Formula	Space group	Method	Result
monoclinic ScMo<sub>2</sub>O<sub>6</sub>	P2<sub>1</sub>/c	r2SCAN+rVV10	cell volume (Z = 2) 202.7 Å³
AlInGa4N6	Cm	GFN1-xTB (tight binding)	cell volume 322.8 Å³; number of formula units Z 2